Calculated properties

compound & symmetry & functional & result \\
\hline
Ti3RhN & Pm-3m & DFT-r2SCAN & Ti-site V_zz -7.86 ×10²¹ V/m²; (V_xx − V_yy)/V_zz at the Ti site 0.00; size of the Ti NMR quadrupolar coupling C_Q 46.9 MHz; frequency of the uppermost Ti NQR line 10.1 MHz; Rh-site V_zz 0.00 ×10²¹ V/m²; N-site V_zz 0.00 ×10²¹ V/m² \\
TiVO4 (titanium vanadium oxide) & Cm & r2SCAN+U & Ti-site V_zz -3.10 ×10²¹ V/m²; (V_xx − V_yy)/V_zz at the Ti site 0.73; size of the Ti NMR quadrupolar coupling C_Q 18.5 MHz; frequency of the uppermost Ti NQR line 3.75 MHz; V-site V_zz 6.24 ×10²¹ V/m²; (V_xx − V_yy)/V_zz at the V site 0.14 \\
NiIr3Si2 (nickel iridium silicide) & P-4m2 & DFT-r2SCAN & Ni-site V_zz 0.54 ×10²¹ V/m²; (V_xx − V_yy)/V_zz at the Ni site 0.00; size of the Ni NMR quadrupolar coupling C_Q 2.13 MHz; frequency of the uppermost Ni NQR line 1.06 MHz; Si-site V_zz 0.92 ×10²¹ V/m²; (V_xx − V_yy)/V_zz at the Si site 0.76 \\
Zr2Ni3Zn9 intermetallic & C2/c & DFT-r2SCAN & Zr-site V_zz -1.90 ×10²¹ V/m²; (V_xx − V_yy)/V_zz at the Zr site 0.78; size of the Zr NMR quadrupolar coupling C_Q 8.10 MHz; frequency of the uppermost Zr NQR line 2.22 MHz \\
BaMnSb2 & I4/mmm & r2SCAN+rVV10 & Ba-site V_zz -1.59 ×10²¹ V/m²; (V_xx − V_yy)/V_zz at the Ba site 0.00; size of the Ba NMR quadrupolar coupling C_Q 9.07 MHz; frequency of the uppermost Ba NQR line 4.54 MHz; Mn-site V_zz 1.04 ×10²¹ V/m²; (V_xx − V_yy)/V_zz at the Mn site 0.00 \\
MnPt3 & I4/mmm & DFT-r2SCAN & Mn-site V_zz -0.11 ×10²¹ V/m²; (V_xx − V_yy)/V_zz at the Mn site 0.00; size of the Mn NMR quadrupolar coupling C_Q 0.841 MHz; frequency of the uppermost Mn NQR line 0.252 MHz \\
Nb3SeI3Br4 & P3m1 & r2SCAN+rVV10 & I-site V_zz -27.3 ×10²¹ V/m²; (V_xx − V_yy)/V_zz at the I site 0.89; size of the I NMR quadrupolar coupling C_Q 454 MHz; frequency of the uppermost I NQR line 122 MHz \\
La6Bi2ON & Fm-3m & r2SCAN+rVV10 & La-site V_zz -23.1 ×10²¹ V/m²; (V_xx − V_yy)/V_zz at the La site 0.00; size of the La NMR quadrupolar coupling C_Q 115 MHz; frequency of the uppermost La NQR line 24.6 MHz; Bi-site V_zz 0.00 ×10²¹ V/m²; O-site V_zz 0.00 ×10²¹ V/m² \\
CoRu4Ir4 intermetallic & I4/mmm & DFT-r2SCAN & Co-site V_zz -0.89 ×10²¹ V/m²; (V_xx − V_yy)/V_zz at the Co site 0.00; size of the Co NMR quadrupolar coupling C_Q 9.03 MHz; frequency of the uppermost Co NQR line 1.93 MHz; Ru-site V_zz 2.16 ×10²¹ V/m²; (V_xx − V_yy)/V_zz at the Ru site 0.19 \\
Ni5CuZn6 & Cmmm & DFT-r2SCAN & Cu-site V_zz -0.47 ×10²¹ V/m²; (V_xx − V_yy)/V_zz at the Cu site 0.94; size of the Cu NMR quadrupolar coupling C_Q 2.51 MHz; frequency of the uppermost Cu NQR line 1.43 MHz \\
La4Bi2SbN2 & C2/m & r2SCAN+rVV10 & Bi-site V_zz -53.1 ×10²¹ V/m²; (V_xx − V_yy)/V_zz at the Bi site 0.49; size of the Bi NMR quadrupolar coupling C_Q 542 MHz; frequency of the uppermost Bi NQR line 88.5 MHz; Sb-site V_zz 56.8 ×10²¹ V/m²; (V_xx − V_yy)/V_zz at the Sb site 0.07 \\
NiCrTe4 (nickel chromium telluride) & C2/m & r2SCAN+rVV10 & Ni-site V_zz 0.84 ×10²¹ V/m²; (V_xx − V_yy)/V_zz at the Ni site 0.84; size of the Ni NMR quadrupolar coupling C_Q 3.30 MHz; frequency of the uppermost Ni NQR line 1.83 MHz; Cr-site V_zz 1.25 ×10²¹ V/m²; (V_xx − V_yy)/V_zz at the Cr site 0.23 \\
Y2FeIr4B4 (yttrium iron iridium boride) & Fmmm & DFT-r2SCAN & Y-site V_zz -8.40 ×10²¹ V/m²; (V_xx − V_yy)/V_zz at the Y site 0.81; Fe-site V_zz -3.83 ×10²¹ V/m²; B-site V_zz 0.91 ×10²¹ V/m²; (V_xx − V_yy)/V_zz at the B site 0.84 \\
Ca2CoCu3Ge4 (calcium cobalt copper germanide) & P-4m2 & DFT-r2SCAN & Ca-site V_zz 0.81 ×10²¹ V/m²; (V_xx − V_yy)/V_zz at the Ca site 0.54; size of the Ca NMR quadrupolar coupling C_Q 0.797 MHz; frequency of the uppermost Ca NQR line 0.165 MHz; Co-site V_zz -1.63 ×10²¹ V/m²; (V_xx − V_yy)/V_zz at the Co site 0.00 \\
La3CSb & Pm-3m & r2SCAN+rVV10 & La-site V_zz -40.0 ×10²¹ V/m²; (V_xx − V_yy)/V_zz at the La site 0.00; size of the La NMR quadrupolar coupling C_Q 199 MHz; frequency of the uppermost La NQR line 42.6 MHz; C-site V_zz 0.00 ×10²¹ V/m²; Sb-site V_zz 0.00 ×10²¹ V/m² \\
CaCuPu2O8 (calcium copper plutonium oxide) & Cmmm & r2SCAN+U & Ca-site V_zz -5.86 ×10²¹ V/m²; (V_xx − V_yy)/V_zz at the Ca site 0.48; size of the Ca NMR quadrupolar coupling C_Q 5.78 MHz; frequency of the uppermost Ca NQR line 1.21 MHz; Cu-site V_zz 17.8 ×10²¹ V/m²; (V_xx − V_yy)/V_zz at the Cu site 0.17 \\
MgPd2Au8 & Immm & DFT-r2SCAN & Mg-site V_zz -0.72 ×10²¹ V/m²; (V_xx − V_yy)/V_zz at the Mg site 0.39; size of the Mg NMR quadrupolar coupling C_Q 3.45 MHz; frequency of the uppermost Mg NQR line 1.01 MHz; Pd-site V_zz -1.03 ×10²¹ V/m² \\
Ba3YbRu2O9 (barium ytterbium ruthenium oxide) & P63/mmc & DFT-r2SCAN & Ru-site V_zz -8.76 ×10²¹ V/m²; (V_xx − V_yy)/V_zz at the Ru site 0.00; size of the Ru NMR quadrupolar coupling C_Q 97.4 MHz; frequency of the uppermost Ru NQR line 29.2 MHz \\
Ba2PuSbO6 & C2/m & r2SCAN+U & Ba-site V_zz -2.99 ×10²¹ V/m²; (V_xx − V_yy)/V_zz at the Ba site 0.72; size of the Ba NMR quadrupolar coupling C_Q 17.0 MHz; frequency of the uppermost Ba NQR line 9.23 MHz; Sb-site V_zz -1.39 ×10²¹ V/m²; (V_xx − V_yy)/V_zz at the Sb site 0.25 \\
Ag15In4Ga intermetallic & P4/mmm & DFT-r2SCAN & Ga-site V_zz 0.72 ×10²¹ V/m²; (V_xx − V_yy)/V_zz at the Ga site 0.00; size of the Ga NMR quadrupolar coupling C_Q 2.99 MHz; frequency of the uppermost Ga NQR line 1.50 MHz \\
C4H12AgNSe5 & Cc & r2SCAN+rVV10 & Ag-site V_zz 6.11 ×10²¹ V/m²; (V_xx − V_yy)/V_zz at the Ag site 0.18; N-site V_zz -0.189 ×10²¹ V/m²; (V_xx − V_yy)/V_zz at the N site 0.74; size of the N NMR quadrupolar coupling C_Q 0.094 MHz; frequency of the uppermost N NQR line 0.088 MHz \\
TlScGeSe3 & P21/m & r2SCAN+rVV10 & Tl-site V_zz -10.8 ×10²¹ V/m²; (V_xx − V_yy)/V_zz at the Tl site 0.74; Sc-site V_zz -0.24 ×10²¹ V/m²; (V_xx − V_yy)/V_zz at the Sc site 0.43; size of the Sc NMR quadrupolar coupling C_Q 1.30 MHz; frequency of the uppermost Sc NQR line 0.274 MHz \\
C11H16N2O5S & P-1 & r2SCAN+rVV10 & S-site V_zz -19.9 ×10²¹ V/m²; (V_xx − V_yy)/V_zz at the S site 0.34; size of the S NMR quadrupolar coupling C_Q 33.4 MHz; frequency of the uppermost S NQR line 17.0 MHz \\
TiNbMnRu intermetallic & P4mm & DFT-r2SCAN & Ru-site V_zz -0.31 ×10²¹ V/m²; (V_xx − V_yy)/V_zz at the Ru site 0.00; size of the Ru NMR quadrupolar coupling C_Q 3.47 MHz; frequency of the uppermost Ru NQR line 1.04 MHz \\
CaPtInGa & C2/m & DFT-r2SCAN & Ca-site V_zz 3.05 ×10²¹ V/m²; (V_xx − V_yy)/V_zz at the Ca site 0.96; size of the Ca NMR quadrupolar coupling C_Q 3.01 MHz; frequency of the uppermost Ca NQR line 0.581 MHz; In-site V_zz 7.75 ×10²¹ V/m²; (V_xx − V_yy)/V_zz at the In site 0.69 \\
CsRbLiI3 (cesium rubidium lithium iodide) & Cmcm & r2SCAN+rVV10 & Cs-site V_zz -2.85 ×10²¹ V/m²; (V_xx − V_yy)/V_zz at the Cs site 0.66; size of the Cs NMR quadrupolar coupling C_Q 0.236 MHz; frequency of the uppermost Cs NQR line 0.048 MHz; Rb-site V_zz 1.04 ×10²¹ V/m²; (V_xx − V_yy)/V_zz at the Rb site 0.42 \\
Tl3VF6 (thallium vanadium fluoride) & R-3m & r2SCAN+U & V-site V_zz 9.06 ×10²¹ V/m²; (V_xx − V_yy)/V_zz at the V site 0.00; size of the V NMR quadrupolar coupling C_Q 11.4 MHz; frequency of the uppermost V NQR line 2.44 MHz; F-site V_zz 5.00 ×10²¹ V/m²; (V_xx − V_yy)/V_zz at the F site 0.44 \\
RbP7 (rubidium phosphide) & Pbcm & r2SCAN+rVV10 & Rb-site V_zz -3.42 ×10²¹ V/m²; (V_xx − V_yy)/V_zz at the Rb site 0.20; size of the Rb NMR quadrupolar coupling C_Q 11.0 MHz; frequency of the uppermost Rb NQR line 5.56 MHz \\
BaZr4S8 & R-3m & r2SCAN+rVV10 & Ba-site V_zz -9.36 ×10²¹ V/m²; (V_xx − V_yy)/V_zz at the Ba site 0.00; size of the Ba NMR quadrupolar coupling C_Q 53.4 MHz; frequency of the uppermost Ba NQR line 26.7 MHz \\
RbLaTe4 (rubidium lanthanum telluride) & P4/nbm & r2SCAN+rVV10 & Rb-site V_zz -1.49 ×10²¹ V/m²; (V_xx − V_yy)/V_zz at the Rb site 0.00; size of the Rb NMR quadrupolar coupling C_Q 4.82 MHz; frequency of the uppermost Rb NQR line 2.41 MHz; La-site V_zz 1.95 ×10²¹ V/m²; (V_xx − V_yy)/V_zz at the La site 0.00 \\
Ti10Ga6N (titanium gallium nitride) & P-31m & DFT-r2SCAN & Ga-site V_zz 6.40 ×10²¹ V/m²; (V_xx − V_yy)/V_zz at the Ga site 0.47; size of the Ga NMR quadrupolar coupling C_Q 26.5 MHz; frequency of the uppermost Ga NQR line 13.7 MHz; N-site V_zz -0.03 ×10²¹ V/m² \\
Ba2Ni2Zn intermetallic & R-3m & r2SCAN+rVV10 & Ba-site V_zz -3.58 ×10²¹ V/m²; (V_xx − V_yy)/V_zz at the Ba site 0.00; size of the Ba NMR quadrupolar coupling C_Q 20.4 MHz; frequency of the uppermost Ba NQR line 10.2 MHz; Ni-site V_zz 5.08 ×10²¹ V/m²; (V_xx − V_yy)/V_zz at the Ni site 0.00 \\